Ra₂CuBr₆ [P2₁/c, monoclinic] | r2SCAN+U+rVV10 | unit cell volume: 595.8 Å³ | number of atoms in the cell: 18
CoV₂O₆·4H₂O [C2/c, monoclinic] | r2SCAN+U | unit cell volume: 853.4 Å³ | number of atoms in the cell: 84 | volume per atom: 10.16 Å³